Computed values

r2SCAN0 run on Be2SiO4 (space group R-3) finished: unit cell volume (hexagonal axes) = 1090 Å³, number of formula units Z = 18
r²SCAN run on Hf3Ta3N (space group Fd-3m) finished: unit cell volume (112 atoms) = 1961 Å³
r²SCAN run on KNa2CuO2 (space group I4mm) finished: unit cell volume (Z = 2) = 201.0 Å³, volume per atom = 16.75 Å³
r2SCAN+rVV10 run on MoTeSe (space group Cm) finished: unit cell volume (Z = 4) = 279.5 Å³
r²SCAN run on Ca2La2Ir (space group P4/mmm) finished: unit cell volume = 185.2 Å³, number of formula units Z = 1
r²SCAN run on Ca3Lu2O6 (space group P-3m1) finished: unit cell volume = 147.6 Å³, number of atoms in the cell = 11
r2SCAN+D3(BJ) run on Sc2CF2 (space group R-3m) finished: unit cell volume (hexagonal axes) = 194.4 Å³, number of formula units Z = 3
AM05 run on PbGeSi6 (space group R3m) finished: unit cell volume (hexagonal axes, 24 atoms) = 544.4 Å³
r²SCAN run on Sc3Y2AlN6 (space group C2) finished: unit cell volume = 290.9 Å³, number of formula units Z = 2, volume per atom = 12.12 Å³
r²SCAN run on BeAl2Te3Se (space group P1) finished: unit cell volume (Z = 1) = 192.5 Å³
PET-OMat-S (machine-learned potential) run on Mg2Ni2Si3 (space group C2/m) finished: unit cell volume (Z = 2) = 198.2 Å³, volume per atom = 14.15 Å³
PBEsol run on Ba2GeS3 (space group C2/c) finished: unit cell volume = 679.0 Å³, number of formula units Z = 4
PBEsol run on Ag3Ni3Sn2 (space group P-4m2) finished: unit cell volume = 120.9 Å³, number of formula units Z = 1, volume per atom = 15.11 Å³
PBEsol run on HfSn2O6 (space group P-3m1) finished: unit cell volume (9 atoms) = 97.70 Å³, volume per atom = 10.86 Å³
MACE-MPA-0 (machine-learned potential) run on FeCo2Al (space group P4/mmm) finished: unit cell volume = 46.61 Å³, number of atoms in the cell = 4
PBEsol run on K2LiScBr6 (space group I4/m) finished: unit cell volume = 573.8 Å³, number of formula units Z = 2